DFT results

1. Li2Y2Ge3 in Cmcm: r2SCAN meta-GGA unscreened plasma energy of free electrons 2.27 eV, least unscreened plasma energy over polarisations 1.46 eV, lowest plasmon 15.11 eV, sunlight absorbed by an opaque piece 52 %, daylight through a 10 nm film 23 %, width of hyperbolic range 0.00 eV
2. GeSi3 in I-42d: DFT-LDA lowest optical phonon at the zone centre (negative if imaginary) 113.9 cm⁻¹
3. boron nitride, interstitial Al (Al_i) diffusion, zinc-blende, charge state +1: HSE06 hybrid DFT (remark: At the highest saddle the closed shell isn't the lowest electronic state; this method missed its lab check) migration barrier (in all three dimensions) 4.18 eV
4. hexagonal CaGa2P2 in P6_3/mmc, no. 194: r2SCAN with spin–orbit coupling (remark: The undoped crystal's own electrons and holes change the coefficient by 10 μV/K or more up to 10¹⁸ per cm³ at 600 K and up to 10¹⁹ at 900 K, and the second set's often at heavier doping and lower temperature too. Those values hang on the gap, and on giving electrons and holes the same relaxation time. r2SCAN usually makes a gap too narrow. HSE06 gives these bands a gap of 0.76 eV) undoped conductivity over relaxation time (300 K) 0.00040 ×10¹⁸ per Ω m s, undoped conductivity over relaxation time (600 K) 0.089 ×10¹⁸ per Ω m s, undoped conductivity over relaxation time (900 K) 0.67 ×10¹⁸ per Ω m s